DFT results

Task: estimate the r²SCAN result for BaMg₂AgZn [#107].
Answer: width of the hyperbolic region 0.00 eV and average imaginary part of the interband relative permittivity (800–2500 nm) 37

Task: estimate the r²SCAN result for MoNi3 [Pmmn].
Answer: 44 component of the elastic stiffness tensor in Voigt notation 103 GPa, 55 component of the elastic stiffness tensor in Voigt notation 73.4 GPa and 66 component of the elastic stiffness tensor in Voigt notation 64.4 GPa

Task: estimate the HSE result for SrCa₂SnO [#123].
Answer: theoretical fundamental gap including spin–orbit effects 0.00 eV

Q: What does HSE give for Ni₁₄GaAs [#123]?
A: The theoretical E_g is 0.00 eV.

Task: estimate the sX-LDA result for a two-dimensional (2D) nanosheet of Mo₂S₃Te [#26] (1 monolayer).
Answer: theoretical E_g 1.66 eV

Q: What does r²SCAN give for BaAg₄Se₃ [#63]?
A: The mean atoms-in-molecules (AIM) basin volume for Ag is 19.4 Å^3, the mean atoms-in-molecules (AIM) basin volume for Ba is 28.1 Å^3 and the mean atoms-in-molecules (AIM) basin volume for Se is 29.3 Å^3.

Q: What does r²SCAN give for Mg₁₄AgSn [#123]?
A: The plasma energy is 5.99 eV, the Fermi-surface rms average of v_F is 8.84 ×10⁵ m/s, the electrical resistivity times electron MFP is 12.7 ×10⁻¹⁶ Ω m², the plasma frequency along the direction where it is lowest is 5.95 eV, the maximum plasma frequency is 6.08 eV and the product of bulk resistivity and mean free path (ρ_0λ) along the optimal axis is 12.5 ×10⁻¹⁶ Ω m².

Q: What does r²SCAN give for Nd₂(HPO₃)₃·H₂O [#14]?
A: The compression modulus is 56 GPa.

Q: What does r²SCAN+U give for Ba₃Mn₂V₄O₁₄F₂ [#12]?
A: The isochoric specific heat capacity (298 K) is 0.487 J/g·K.

Q: What does r²SCAN give for Mg₃Au₂Ga₄ [#12]?
A: The nearest-neighbour Ga–Ga distance is 2.53 Å, the first-neighbor distance r(Au–Ga) is 2.57 Å and the first-neighbor distance r(Mg–Au) is 2.81 Å.

Task: estimate the r²SCAN+rVV10 result for KAuTe2 [P4/mbm].
Answer: mean atoms-in-molecules (AIM) basin volume for K 21.9 Å^3, mean atoms-in-molecules (AIM) basin volume for Au 27.8 Å^3 and mean atoms-in-molecules (AIM) basin volume for Te 40.4 Å^3

Task: estimate the r²SCAN result for LiSr₇GdMg₇O₁₆ [#6].
Answer: mass per unit volume 4.79 g/cm³, E_compound − E_competing phases 91 meV atom⁻¹ and cohesive energy of the solid 5.26 eV atom⁻¹